formula  theory  remark  valence offset (film less substrate) [eV]  conduction offset (film less substrate) [eV]
In4Sn3O12(001) [P-1]/HfO2(100) [P42/nmc] heterojunction  r2SCAN+rVV10 with HSE06 band edges  -  -0.52  -4.05
ZnTe(110) [F-43m]/Pb3O4(100) [Pbam] heterojunction  r2SCAN+rVV10 with HSE06 band edges  -  1.52  1.81
CdZnTe2(100) [P-4m2] [zincblende (110)]/InSb(110) [F-43m] heterojunction  r2SCAN+rVV10 with HSE06 band edges  not checked against measurements  -0.68  0.76
AlInN2(100) [Pmc21] [wurtzite (11-20)]/SrF2(110) [Fm-3m] heterojunction  r2SCAN+rVV10 with HSE06 band edges  -  4.43  -2.13
SiC2N4(110) [Pn-3m]/Ca3SiO(100) [Pnma] heterojunction  r2SCAN+rVV10 with HSE06 band edges  -  -3.06  1.95
MgTe(11-20) [P63mc]/AlNbO4(20-1) [C2/m] heterojunction  r2SCAN+rVV10 with HSE06 band edges  -  1.67  -0.33
P42/nmc HfO2(001) on P3121 Te(10-10)  r2SCAN+rVV10 with HSE06 band edges  -  -3.63  2.26
AlInP2(112) [P-4m2] [zincblende (110)]/Ga2AsP(100) [P-4m2] [zincblende (110)] heterojunction, coincidence cell 3  r2SCAN+rVV10  not checked against measurements  -0.38  0.04
Cmce Bi2TeO6(010) on Cmc21 Rb2S3(010)  r2SCAN+rVV10 with HSE06 band edges  -  -1.50  -0.925
CuAlTe2(001) [I-42d]/ZnSnSb2(100) [I-42d] heterojunction  r2SCAN+rVV10 with HSE06 band edges  not checked against measurements  -0.43  1.32
LaAlO3(10-14) [R-3c]/HfS3(001) [P21/m] heterojunction  r2SCAN+rVV10 with HSE06 band edges  -  -1.06  2.24
CaS(100) [Fm-3m]/SrS2(112) [I4/mcm] heterojunction  r2SCAN+rVV10 with HSE06 band edges  -  -1.31  -0.294
InGaP2(001) [P-4m2] [zincblende (100)]/MnSe(100) [Fm-3m] heterojunction  r2SCAN+rVV10 with HSE06 band edges  -  0.19  -0.22
LaLuO3(100) [Pnma]/NaYS2(10-14) [R-3m] heterojunction, coincidence cell 2  r2SCAN+rVV10 with HSE06 band edges  -  -1.19  2.18
P42/nmc HfO2(001) on I-42m Cu2CdSiTe4(110)  r2SCAN+rVV10 with HSE06 band edges  -  -3.52  1.65
SrZrO3(100) [Pm-3m]/Ga2O3(100) [C2/m] heterojunction  r2SCAN+rVV10 with HSE06 band edges  -  0.463  1.14
C2221 BaNb2O6(010) on Fddd Sc2S3(001)  r2SCAN+rVV10 with HSE06 band edges  -  -2.78  -0.37
MgO(100) [Fm-3m]/MnF2(110) [P42/mnm] heterojunction  r2SCAN+rVV10 with HSE06 band edges  -  -0.38  1.50
TiO2(101) [I41/amd]/SnNb2O6(100) [C2/c] heterojunction  r2SCAN+rVV10 with HSE06 band edges  -  -2.72  -1.61
Y2SiO5(10-1) [C2/c]/CdS(10-10) [P63mc] heterojunction  r2SCAN+rVV10 with HSE06 band edges  -  -1.81  2.56
BaSrTi2O6(110) [I4mm] [perovskite (100)]/Bi2TeO6(010) [Cmce] heterojunction  r2SCAN+rVV10 with HSE06 band edges  -  0.311  0.650
Cu2CdSnS4(001) [I-42m]/AlP(110) [F-43m] heterojunction, coincidence cell 2  r2SCAN+rVV10 with HSE06 band edges  -  0.691  -0.504
Ba2HfS4(001) [I4/mmm]/BaTe3(001) [P-421m] heterojunction  r2SCAN+rVV10 with HSE06 band edges  -  -0.13  0.12
AlGa3N4(010) [Cm] [wurtzite (11-20)]/MgGeN2(010) [Pna21] heterojunction  r2SCAN+rVV10 with HSE06 band edges  -  0.47  0.04